Calculated properties

Hf3PtCu2Zn3 intermetallic [P-62m], (10-10) surface plane, 11.8 Å thin film by DFT-PBEsol → density of states within about 0.2 eV of the Fermi energy 0.903 states/eV per atom